DFT results

## La<sub>2</sub>Ni<sub>3</sub>AuSi<sub>4</sub> (P-4m2, tetragonal)
r2SCAN meta-GGA results
absorption cross section per unit volume of a small sphere in water from 400 to 700 nm: 17 μm²/μm³
absorption cross section per unit volume of a small sphere in water from 700 to 1350 nm: 7.5 μm²/μm³

## Cd2HgS2Te (P3m1)
MS1 results
formation energy per atom: -0.4 eV per atom

## D022 niobium trialuminide (I4/mmm, tetragonal), ε<sub>biax</sub> = +2% in the (110) plane
HISS results
mean density of states in a window of roughly ±0.2 eV centred on E<sub>F</sub>: 0.118 states/eV per atom
energy difference ΔE with respect to the unstrained lattice: 13.72 meV/atom
average of the two in-plane principal stresses (tension taken as positive): 6.740 GPa

## RbPt<sub>4</sub>Ga<sub>4</sub> (I4/m, tetragonal), (110)-oriented surface
r2SCAN meta-GGA results
work function φ: 2.7 eV

## AgGa<sub>5</sub>Bi (P4/mmm, tetragonal)
r2SCAN meta-GGA results
Ag 4d PDOS at E<sub>F</sub> (states/eV/Ag atom): 0.070
Ga 4s PDOS at E<sub>F</sub> (states/eV/Ga atom): 0.12
Ga 4p PDOS at E<sub>F</sub> (states/eV/Ga atom): 0.24
Bi 6s PDOS at E<sub>F</sub> (states/eV/Bi atom): 0.038
Bi 6p PDOS at E<sub>F</sub> (states/eV/Bi atom): 0.41

## RbAuGa<sub>2</sub>Br<sub>8</sub> (P-3, trigonal)
r2SCAN meta-GGA results
band gap E<sub>g</sub> neglecting spin-orbit coupling (r2SCAN): 1.82 eV

## La<sub>2</sub>Cu<sub>7</sub>Ga<sub>3</sub> (P2/m, monoclinic)
r2SCAN meta-GGA results
450 nm reflectance: 51 %
550 nm reflectance: 54 %
633 nm reflectance: 59 %
650 nm reflectance: 61 %

## Al1 B2 Bi1 O6 (C2)
r2SCAN meta-GGA results
ω<sub>LO</sub>,max: 1492 cm-1

## Si<sub>0.64</sub>Mg<sub>0.27</sub>Ca<sub>0.09</sub>O<sub>1.13</sub>N<sub>0.34</sub> glass
r2SCAN+rVV10 results
remark: a learned potential made the glass; this method failed its lab check; its conductivities tend to be low
Allen–Feldman κ at 100 K: 0.478 W/(m·K)
Allen–Feldman κ at 150 K: 0.697 W/(m·K)
Allen–Feldman κ at 200 K: 0.851 W/(m·K)
Allen–Feldman κ at 250 K: 0.959 W/(m·K)
Allen–Feldman κ at 400 K: 1.14 W/(m·K)
Allen–Feldman κ at 500 K: 1.21 W/(m·K)

## V2W5Cr (Pbam)
r2SCAN meta-GGA results
formation energy per atom: 0.0 eV per atom

## TlBC<sub>4</sub>N<sub>4</sub> (thallium tetracyanoborate) (I4<sub>1</sub>/a, tetragonal)
r2SCAN+rVV10 results
calculated E<sub>g</sub>^dir: 5.15 eV

## Ca<sub>2</sub>MnSe<sub>3</sub> (Pnma, orthorhombic)
r2SCAN meta-GGA results
nearest-neighbour Mn–Se distance: 2.49 Å
nearest-neighbour Ca–Se distance: 2.94 Å

## RbEu(SO<sub>4</sub>)<sub>2</sub> (C2/c, monoclinic)
r2SCAN meta-GGA results
stiffness coefficient c<sub>11</sub>: 40.5 GPa
stiffness coefficient c<sub>12</sub>: 21.6 GPa
stiffness coefficient c<sub>13</sub>: 19.0 GPa
stiffness coefficient c<sub>22</sub>: 86.6 GPa
stiffness coefficient c<sub>23</sub>: 21.8 GPa
stiffness coefficient c<sub>33</sub>: 67.9 GPa

## RhPt<sub>5</sub>Zn<sub>6</sub> (P2/m, monoclinic)
r2SCAN meta-GGA results
density of states at the Fermi energy including spin-orbit interaction: 0.25 per eV per atom
spin-orbit-corrected cohesive energy E<sub>coh</sub>: 3.89 eV per atom

## BaGeF<sub>6</sub> (barium hexafluorogermanate) (R-3, rhombohedral)
HSE06 hybrid DFT results
calculated band gap E<sub>g</sub>: 8.7 eV

## UGeTe<sub>4</sub> (Cmc2<sub>1</sub>, orthorhombic)
r2SCAN+rVV10 shifted to the HSE06 gap results
calculated absorption onset energy minus bandgap: 0.03 eV
threshold energy for direct absorption of 10 per micrometer: 1.84 eV
α at 589 nm (direct transitions only): 16 per μm
maximum theoretical PV efficiency for a 0.5-micrometer-thick absorber (direct absorption only): 31.4 %